V_{Cd} in Cd2 Mg1 S3 (Imm2) (in the growth that favours it most) was studied in r2SCAN with HSE06 band edges (remark: further charges may be stable), where its formation energy with Fermi level at valence band top (charge +4) equals 1.27 eV, its formation energy with Fermi level at valence band top (charge +3) equals 1.25 eV, its formation energy with Fermi level at valence band top (charge +2) equals 1.25 eV, its formation energy with Fermi level at valence band top (charge +1) equals 2.42 eV, its formation energy with Fermi level at valence band top (charge 0) equals 2.88 eV and its formation energy with Fermi level at valence band top (charge -1) equals 3.65 eV.
Tm_{Ca} in B1 Ca1 Ga1 O4 (Ccc2) (in the growth that favours it most) was studied in r2SCAN with HSE06 band edges, where its formation energy with Fermi level at valence band top (charge +1) equals -3.16 eV and its formation energy with Fermi level at valence band top (charge -1) equals 7.55 eV.
Within r2SCAN with HSE06 band edges, Al_{Si} in O9 Si3 Sn1 Sr1 (P-6c2) (in the growth that favours it most) (remark: further charges may be stable) is found to have a formation energy with Fermi level at valence band top (charge 0) of 1.94 eV and a formation energy with Fermi level at valence band top (charge -1) of 3.91 eV.
Within r2SCAN+rVV10 with HSE06 band edges, Sm on Ag's site in AgCu2TaSe4 (P-42m) (in the growth that favours it most) is found to have a formation energy with Fermi level at valence band top (charge +2) of 1.58 eV, a formation energy with Fermi level at valence band top (charge +1) of 2.35 eV, a formation energy with Fermi level at valence band top (charge 0) of 3.89 eV and a formation energy with Fermi level at valence band top (charge -1) of 6.05 eV.
N_{i} in N10 Si7 Sr1 (Pc) (in the growth that favours it most) was studied in r2SCAN with HSE06 band edges, where its formation energy with Fermi level at valence band top (charge +2) equals 1.33 eV, its formation energy with Fermi level at valence band top (charge +1) equals 2.52 eV, its formation energy with Fermi level at valence band top (charge 0) equals 4.12 eV, its formation energy with Fermi level at valence band top (charge -1) equals 6.97 eV and its formation energy with Fermi level at valence band top (charge -2) equals 10.83 eV.
Ho on Sr's site in strontianite (SrCO3) (Pnma) (in the growth that favours it most) was studied in r2SCAN with HSE06 band edges, where its formation energy with Fermi level at valence band top (charge +1) equals -2.60 eV, its formation energy with Fermi level at valence band top (charge 0) equals 2.69 eV and its formation energy with Fermi level at valence band top (charge -1) equals 6.44 eV.
Within r2SCAN+rVV10 with HSE06 band edges, Se on S's site in Ba4SeS3 (Cmmm) (site 4e at 0.25 0.25 0, in the growth that favours it most) is found to have a formation energy with Fermi level at valence band top (charge +2) of 0.77 eV, a formation energy with Fermi level at valence band top (charge +1) of -0.04 eV and a formation energy with Fermi level at valence band top (charge 0) of 0.19 eV.
S_{i} in Cu2 Na2 S4 Zr1 (C2/m) (in the growth that favours it most) was studied in r2SCAN with HSE06 band edges, where its formation energy with Fermi level at valence band top (charge +2) equals 2.12 eV, its formation energy with Fermi level at valence band top (charge +1) equals 1.84 eV and its formation energy with Fermi level at valence band top (charge 0) equals 1.76 eV.
Se vacancy in As2Te2Se (R-3m) (in the growth that favours it most) was studied in r2SCAN+rVV10 with HSE06 band edges (remark: further charges may be stable), where its formation energy with Fermi level at valence band top (charge +2) equals 0.14 eV and its formation energy with Fermi level at valence band top (charge 0) equals 1.23 eV.
Within r2SCAN+rVV10 with HSE06 band edges, H_{i} in S3 Sn1 Zr1 (Pnma) (in the growth that favours it most) is found to have a formation energy with Fermi level at valence band top (charge +1) of 0.28 eV and a formation energy with Fermi level at valence band top (charge -1) of 2.74 eV.
H_{i} in Cu2 Hf1 Se1 Te2 (C2/m) (in the growth that favours it most) was studied in r2SCAN with HSE06 band edges, where its formation energy with Fermi level at valence band top (charge +1) equals 1.75 eV, its formation energy with Fermi level at valence band top (charge 0) equals 1.94 eV and its formation energy with Fermi level at valence band top (charge -1) equals 2.32 eV.
Sb on Sn's site in HfSnSi2O7 (C2) (in the growth that favours it most) was studied in r2SCAN with HSE06 band edges (remark: further charges may be stable), where its formation energy with Fermi level at valence band top (charge +1) equals -1.07 eV.
H_{i} in Li4 Nb1 O12 Ta3 (R3) (in the growth that favours it most) was studied in r2SCAN with HSE06 band edges, where its formation energy with Fermi level at valence band top (charge +1) equals -2.56 eV, its formation energy with Fermi level at valence band top (charge 0) equals 1.67 eV and its formation energy with Fermi level at valence band top (charge -1) equals 6.31 eV.
Within r2SCAN with HSE06 band edges, V_{Cu} in Cu1 O1 Sb1 Se2 Sr1 (P2_1/m) (in the growth that favours it most) is found to have a formation energy with Fermi level at valence band top (charge 0) of 0.69 eV and a formation energy with Fermi level at valence band top (charge -1) of 0.75 eV.
Within r2SCAN with HSE06 band edges, V_{Sc} in ordered Sc0.5Al0.5N (Pmc2_1) (in the growth that favours it most) is found to have a formation energy with Fermi level at valence band top (charge +3) of 2.62 eV, a formation energy with Fermi level at valence band top (charge +2) of 3.48 eV, a formation energy with Fermi level at valence band top (charge 0) of 6.42 eV, a formation energy with Fermi level at valence band top (charge -1) of 7.79 eV, a formation energy with Fermi level at valence band top (charge -2) of 9.44 eV and a formation energy with Fermi level at valence band top (charge -3) of 11.51 eV.
Within r2SCAN with HSE06 band edges, V_{Hg} in Cu2 Hg1 O4 (I4_1/a) (in equilibrium with the phases into which the crystal would decompose) (remark: further charges may be stable) is found to have a formation energy with Fermi level at valence band top (charge +2) of 3.15 eV, a formation energy with Fermi level at valence band top (charge +1) of 3.66 eV, a formation energy with Fermi level at valence band top (charge 0) of 3.62 eV, a formation energy with Fermi level at valence band top (charge -1) of 4.88 eV and a formation energy with Fermi level at valence band top (charge -2) of 5.17 eV.
Within r2SCAN with HSE06 band edges, Mg_{Cu} in delafossite YCuO2 (R-3m) (in the growth that favours it most) is found to have a formation energy with Fermi level at valence band top (charge +1) of 0.92 eV, a formation energy with Fermi level at valence band top (charge 0) of 3.48 eV, a formation energy with Fermi level at valence band top (charge -1) of 6.28 eV, a formation energy with Fermi level at valence band top (charge -2) of 9.87 eV and a formation energy with Fermi level at valence band top (charge -3) of 13.48 eV.
F_{O} in C7H14N2O4 (P-1) (site 2i at 0.37 0.53 0.31, in equilibrium with the phases into which the crystal would decompose) was studied in r2SCAN+rVV10 with HSE06 band edges, where its formation energy with Fermi level at valence band top (charge +1) equals -1.97 eV, its formation energy with Fermi level at valence band top (charge 0) equals 1.63 eV and its formation energy with Fermi level at valence band top (charge -1) equals 6.19 eV.
Within r2SCAN+rVV10 with HSE06 band edges, Nd_{Cd} in ordered Mg0.25Cd0.75Se (P-43m) (in the growth that favours it most) is found to have a formation energy with Fermi level at valence band top (charge +1) of -0.30 eV and a formation energy with Fermi level at valence band top (charge 0) of 1.71 eV.
Within r2SCAN+rVV10 with HSE06 band edges, V_{O} in C17H17O5P (P2_1) (site 2a at -0.01 0.3 0.86, in equilibrium with the phases into which the crystal would decompose) (remark: Its formation energy is below zero at every Fermi level, so either the crystal takes up this defect in bulk, or a competing phase that would limit it isn't listed) is found to have a formation energy with Fermi level at valence band top (charge 0) of -0.26 eV.
Within r2SCAN with HSE06 band edges, S_{N} in Al11 N1 O15 (P1) (in the growth that favours it most) (remark: further charges may be stable) is found to have a formation energy with Fermi level at valence band top (charge -1) of 9.89 eV.
Within r2SCAN with HSE06 band edges, Al_{Mg} in Mg1 S1 Se1 Zn1 (P3m1) (in the growth that favours it most) is found to have a formation energy with Fermi level at valence band top (charge +1) of -2.30 eV and a formation energy with Fermi level at valence band top (charge 0) of 0.52 eV.
Cu_{Nb} in Cu3 Nb1 S2 Se2 (Cmm2) (in the growth that favours it most) was studied in r2SCAN with HSE06 band edges, where its formation energy with Fermi level at valence band top (charge -2) equals 4.23 eV and its formation energy with Fermi level at valence band top (charge -3) equals 6.89 eV.
Within r2SCAN+rVV10 with HSE06 band edges, Mg_{In} in Ag1 In1 S1 Te1 (Cc) (in the growth that favours it most) is found to have a formation energy with Fermi level at valence band top (charge 0) of 1.46 eV and a formation energy with Fermi level at valence band top (charge -1) of 1.50 eV.
Within r2SCAN+rVV10 with HSE06 band edges, Dy_{i} in Dy1 P1 S1 Se3 (P-1) (in the growth that favours it most) (remark: further charges may be stable) is found to have a formation energy with Fermi level at valence band top (charge +3) of 0.21 eV, a formation energy with Fermi level at valence band top (charge +2) of 0.86 eV, a formation energy with Fermi level at valence band top (charge +1) of 1.46 eV and a formation energy with Fermi level at valence band top (charge 0) of 3.26 eV.
Within r2SCAN with HSE06 band edges, Mo_{i} in GaN (gallium mononitride) (in the growth that favours it most) (remark: further charges may be stable) is found to have a formation energy with Fermi level at valence band top (charge +5) of 2.27 eV, a formation energy with Fermi level at valence band top (charge +4) of 2.22 eV, a formation energy with Fermi level at valence band top (charge +3) of 2.92 eV, a formation energy with Fermi level at valence band top (charge +2) of 4.46 eV and a formation energy with Fermi level at valence band top (charge +1) of 6.91 eV.
Within r2SCAN with HSE06 band edges, V_{S} in Ag2 Hf1 S6 Sc2 (P-31m) (in the growth that favours it most) (remark: further charges may be stable; The perfect crystal gains by a distortion that a defect or a carrier set off in another calculation, so it is probably unstable at 0 K, and these numbers are for the undistorted form) is found to have a formation energy with Fermi level at valence band top (charge +2) of 0.71 eV, a formation energy with Fermi level at valence band top (charge +1) of 2.06 eV and a formation energy with Fermi level at valence band top (charge 0) of 2.50 eV.
Vanadium replacing Mg in rock salt magnesium monosulfide (in the growth that favours it most) was studied in r2SCAN with HSE06 band edges, where its formation energy with Fermi level at valence band top (charge +3) equals -1.39 eV, its formation energy with Fermi level at valence band top (charge +2) equals -1.58 eV, its formation energy with Fermi level at valence band top (charge +1) equals -1.16 eV, its formation energy with Fermi level at valence band top (charge 0) equals 0.29 eV and its formation energy with Fermi level at valence band top (charge -1) equals 4.74 eV.
Li_{Zn} in ordered ZnTe0.5Se0.5 (P3m1) (site 1a at 0 0 0, in the growth that favours it most) was studied in r2SCAN+rVV10 with HSE06 band edges, where its formation energy with Fermi level at valence band top (charge 0) equals 0.47 eV and its formation energy with Fermi level at valence band top (charge -1) equals 0.54 eV.
Cd_{Mg} in As4 Cd1 Mg1 Sn2 (I-4) (in the growth that favours it most) was studied in r2SCAN+rVV10 with HSE06 band edges, where its formation energy with Fermi level at valence band top (charge 0) equals 0.03 eV.
Within r2SCAN+rVV10 with HSE06 band edges, V_{Te} in Bi4 Si1 Te7 (P-3m1) (site 2c at 0 0 0.22, in the growth that favours it most) (remark: further charges may be stable; By its imaginary polar vibration the perfect crystal would distort at 0 K, and these numbers are for the undistorted form) is found to have a formation energy with Fermi level at valence band top (charge +2) of 0.23 eV, a formation energy with Fermi level at valence band top (charge +1) of 1.01 eV, a formation energy with Fermi level at valence band top (charge 0) of 1.09 eV and a formation energy with Fermi level at valence band top (charge -2) of 2.24 eV.
Within r2SCAN+rVV10 with HSE06 band edges, Te_{Mo} in 3R-molybdenum(IV) telluride (in the growth that favours it most) (remark: further charges may be stable) is found to have a formation energy with Fermi level at valence band top (charge +2) of 3.16 eV, a formation energy with Fermi level at valence band top (charge 0) of 2.88 eV, a formation energy with Fermi level at valence band top (charge -1) of 3.45 eV, a formation energy with Fermi level at valence band top (charge -2) of 4.53 eV, a formation energy with Fermi level at valence band top (charge -3) of 5.92 eV and a formation energy with Fermi level at valence band top (charge -4) of 7.91 eV.